ordered CdS<sub>0.5</sub>Se<sub>0.5</sub> [P3m1] was studied in PBEsol+D3(BJ), where its cell volume equals 102.8 Å³ and its number of atoms in the cell equals 4.
Within RPBE, InGa [C2/m] is found to have a cell volume of 99.89 Å³ and a number of formula units Z of 2.
Within r2SCAN, Pt<sub>2</sub>Ga<sub>2</sub>Al [P-3m1] is found to have a cell volume V (Z = 1) of 80.78 Å³.
Ir3Zn [P4/mmm] was studied in r2SCAN, where its volume of the conventional unit cell equals 56.15 Å³ and its number of formula units Z equals 1.
ordered W<sub>0.25</sub>Mo<sub>0.75</sub>N [P-3m1] was studied in LDA, where its unit-cell volume equals 77.68 Å³ and its number of atoms in the cell equals 8.
Within PET-OMat-S (machine-learned potential), Rh<sub>2</sub>NiGe [P4/mmm] is found to have a cell volume V (Z = 1) of 53.23 Å³.
Within LDA, Ruddlesden-Popper Ba<sub>2</sub>SnO<sub>4</sub> [I4/mmm] is found to have a unit cell volume (14 atoms) of 224.5 Å³.
Within PBEsol, TaVO5 [I4mm] is found to have a unit-cell volume (Z = 2) of 236.8 Å³.
MnFe2 [Fmmm] was studied in SevenNet-0 (machine-learned potential) (remark: doubtful: it relaxed to a cell whose proportions differ from the given one's by over 8%), where its unit cell volume (12 atoms) equals 132.9 Å³.
BaAuGa<sub>2</sub>Sn [Imm2] was studied in r2SCAN, where its unit cell volume (Z = 2) equals 245.0 Å³.
Within SevenNet-0 (machine-learned potential), Ga<sub>3</sub>AsSb<sub>2</sub> [P3m1] is found to have a unit-cell volume of 167.1 Å³, a number of formula units Z of 1 and a volume per atom of 27.86 Å³.
CsK<sub>3</sub>Ag<sub>2</sub>Bi<sub>2</sub> [Pm] was studied in PBEsol, where its unit-cell volume equals 290.9 Å³ and its number of atoms in the cell equals 8.
smithsonite (ZnCO<sub>3</sub>) was studied in BEEF-vdW, where its cell volume (hexagonal axes, Z = 6) equals 297.3 Å³.
Ca2BrCl7 [P1] was studied in PET-MAD-S 1.6 (machine-learned potential), where its unit cell volume equals 270.6 Å³ and its number of formula units Z equals 1.
CuTlO<sub>2</sub> [P-4m2] was studied in BEEF-vdW, where its volume of the conventional unit cell (4 atoms) equals 62.11 Å³.
Within PBE+U, La<sub>3</sub>Fe<sub>5</sub>GeO<sub>14</sub> [P3] is found to have a conventional cell volume of 311.0 Å³ and a number of atoms in the cell of 23.
Within r2SCAN+rVV10, Bi<sub>4</sub>Se<sub>5</sub> [P4/mmm] is found to have a volume of the unit cell of 259.1 Å³ and a number of atoms in the cell of 9.
K17Na12 [I-43m] was studied in r2SCAN, where its volume of the unit cell (58 atoms) equals 3404 Å³ and its volume per atom equals 58.69 Å³.
Within HSEsol, Mg<sub>5</sub>Zr<sub>3</sub>Ta [Imm2] is found to have a volume of the conventional unit cell (18 atoms) of 390.7 Å³ and a volume per atom of 21.71 Å³.
BaS [P63/mmc] was studied in r2SCAN, where its unit cell volume (Z = 2) equals 130.6 Å³ and its volume per atom equals 32.64 Å³.
InCl<sub>3</sub> [C2/m] was studied in PET-MAD (a learned potential that was trained on r2SCAN), at its own relaxed structure and not DFT's, where its unit cell volume equals 442.6 Å³ and its number of formula units Z equals 4.
Within LDA, MgAl<sub>2</sub>O<sub>4</sub> [R3m] is found to have a conventional cell volume (hexagonal axes, 42 atoms) of 387.3 Å³.
Within PBEsol, NiCu<sub>3</sub> [R-3m] is found to have a unit cell volume (hexagonal axes, Z = 6) of 264.5 Å³.
Within r2SCAN, AgF<sub>2</sub> [P2<sub>1</sub>/c] is found to have a cell volume of 88.25 Å³, a number of formula units Z of 2 and a volume per atom of 14.71 Å³.
Within r2SCAN, Zr<sub>2</sub>Zn<sub>3</sub>Al [Pmm2] is found to have a volume of the conventional unit cell of 103.3 Å³, a number of atoms in the cell of 6 and a volume per atom of 17.22 Å³.
Within HSE06, Tb(CN<sub>2</sub>)F [Cmcm] is found to have a conventional cell volume of 238.8 Å³ and a number of formula units Z of 4.
Within PBEsol, CaPbMo<sub>2</sub>O<sub>8</sub> [I-4] is found to have a volume of the conventional unit cell of 330.6 Å³ and a number of atoms in the cell of 24.
MoI2 [Cmce] was studied in vdW-DF2, where its unit cell volume equals 2820 Å³ and its number of formula units Z equals 24.
Within r2SCAN+rVV10, half-Heusler LiZnAs is found to have a volume of the unit cell (Z = 4) of 203.5 Å³.
Within r2SCAN, LiSiSe<sub>2</sub> [P-1] is found to have a unit cell volume (Z = 6) of 545.0 Å³.
Ga2AlSb3 [P3m1] was studied in PBEsol, where its volume of the unit cell (6 atoms) equals 175.8 Å³.
Within PBEsol, CuAl [Pm-3m] is found to have a volume of the unit cell (2 atoms) of 25.92 Å³.